{"formula": "TaTi2PtSi4", "sg": "Pmmm, orthorhombic", "xc": "DFT (PBE)", "unit cell volume (Z = 1) [Å³]": 120.6}
{"formula": "hexagonal GST124", "sg": "R-3m, rhombohedral", "xc": "DFT-LDA", "unit cell volume (hexagonal axes, 21 atoms) [Å³]": 625.1}
{"formula": "Na2WMoO6", "sg": "Fm-3m, cubic", "xc": "r2SCAN meta-GGA", "volume of the unit cell [Å³]": 464.8, "number of atoms in the cell": 40, "volume per atom [Å³]": 11.62}
{"formula": "Hf2Zn", "sg": "I4/mmm", "xc": "r2SCAN meta-GGA", "volume of the unit cell (6 atoms) [Å³]": 116.6}
{"formula": "BaAg2Sn2", "sg": "I4/mmm", "xc": "r2SCAN meta-GGA", "volume of the unit cell [Å³]": 270.4, "number of atoms in the cell": 10}
{"formula": "RbAuH3", "sg": "I4/mmm", "xc": "r2SCAN meta-GGA", "unit cell volume [Å³]": 324.2, "number of atoms in the cell": 20, "volume per atom [Å³]": 16.21}
{"formula": "Pb2ScSbO6", "sg": "R3", "xc": "r2SCAN meta-GGA", "unit cell volume (hexagonal axes, Z = 3) [Å³]": 403.8}
{"formula": "Cs2PdS2", "sg": "Immm", "xc": "r2SCAN+rVV10", "unit cell volume [Å³]": 285.4, "number of formula units Z": 2}
{"formula": "Sr3Au2P4", "sg": "C2/m, monoclinic", "xc": "r2SCAN meta-GGA", "unit cell volume (18 atoms) [Å³]": 406.8}
{"formula": "Ag2RuBr6", "sg": "Fm-3m, cubic", "xc": "OFR2", "remark": "not the ground state", "volume of the unit cell (Z = 4) [Å³]": 932.0, "volume per atom [Å³]": 25.89}
{"formula": "Hf5C4N", "sg": "Immm, orthorhombic", "xc": "r2SCAN+D3(BJ)-ATM", "unit cell volume (Z = 2) [Å³]": 245.1}
{"formula": "ZrTiS4", "sg": "C2/m, monoclinic", "xc": "DFT-LDA", "cell volume [Å³]": 229.7, "number of atoms in the cell": 12}
{"formula": "LiIn4AlSe8", "sg": "P-42m, tetragonal", "xc": "r2SCAN+rVV10", "cell volume V (Z = 1) [Å³]": 383.0}
{"formula": "SnCl4", "sg": "P2/c", "xc": "PET-OMat-S+D3(BJ) (machine-learned potential)", "unit cell volume [Å³]": 273.2, "number of atoms in the cell": 10, "volume per atom [Å³]": 27.32}
{"formula": "La2Ag4ZnIn3", "sg": "Amm2, orthorhombic", "xc": "r2SCAN meta-GGA", "unit cell volume [Å³]": 474.4, "number of formula units Z": 2, "volume per atom [Å³]": 23.72}
{"formula": "Sr2InGa3", "sg": "Cm, monoclinic", "xc": "r2SCAN meta-GGA", "unit cell volume [Å³]": 301.0, "number of formula units Z": 2}
{"formula": "Y2InGa9N12", "sg": "P1, triclinic", "xc": "r2SCAN meta-GGA", "volume of the unit cell [Å³]": 305.4, "number of formula units Z": 1, "volume per atom [Å³]": 12.73}
{"formula": "Cs3LiMn2Br9", "sg": "P-3m1, trigonal", "xc": "r2SCAN+U+rVV10", "cell volume V (Z = 1) [Å³]": 452.7}
{"formula": "GaAl3", "sg": "C2/m, monoclinic", "xc": "PET-MAD-S 1.6 (machine-learned potential)", "volume of the unit cell (8 atoms) [Å³]": 128.9}
{"formula": "NaNb3N4", "sg": "P63/mmc, hexagonal", "xc": "r2SCAN meta-GGA", "unit cell volume (16 atoms) [Å³]": 181.1, "volume per atom [Å³]": 11.32}
{"formula": "(HBr)2(Se2Br2)", "sg": "P1, triclinic", "xc": "r2SCAN+rVV10", "unit cell volume (8 atoms) [Å³]": 225.4}
{"formula": "BeIn2S4", "sg": "I-42m", "xc": "r2SCAN meta-GGA", "cell volume (Z = 2) [Å³]": 319.6, "volume per atom [Å³]": 22.83}
{"formula": "Zr8O2N3", "sg": "R-3m, rhombohedral", "xc": "HSE06 hybrid DFT", "conventional cell volume (hexagonal axes, Z = 3) [Å³]": 571.7}
{"formula": "In4O4SSe", "sg": "Pmmm", "xc": "DFT (PBEsol)", "cell volume [Å³]": 173.7, "number of formula units Z": 1}
{"formula": "CdSn2ZnO4", "sg": "P4mm, tetragonal", "xc": "r2SCAN+D3(BJ)", "volume of the conventional unit cell [Å³]": 119.1, "number of formula units Z": 1}
{"formula": "Cs4SeSO6", "sg": "P3m1, trigonal", "xc": "r2SCAN meta-GGA", "unit cell volume (Z = 1) [Å³]": 292.3, "volume per atom [Å³]": 24.36}
{"formula": "H4B2O4 (tetrahydroxydiboron)", "sg": "P21/c, monoclinic", "xc": "MS2", "unit cell volume [Å³]": 385.2, "number of atoms in the cell": 40}
{"formula": "hexagonal Co2Ge", "sg": "P63/mmc", "xc": "rev-vdW-DF2", "unit cell volume [Å³]": 69.28, "number of atoms in the cell": 6}
{"formula": "ZrZn5", "sg": "Cmmm, orthorhombic", "xc": "r2SCAN+SOC", "unit-cell volume [Å³]": 187.5, "number of formula units Z": 2, "volume per atom [Å³]": 15.63}
{"formula": "ZrFe6SiGe5", "sg": "P-6m2", "xc": "MACE-MPA-0 (machine-learned potential)", "unit cell volume (Z = 1) [Å³]": 176.5}
{"formula": "TiAlC2", "sg": "P4/mmm, tetragonal", "xc": "DFT (PBE)", "unit-cell volume [Å³]": 39.96, "number of atoms in the cell": 4}
{"formula": "Cs", "sg": "Im-3m", "xc": "r2SCAN meta-GGA", "cell volume [Å³]": 244.0, "number of atoms in the cell": 2}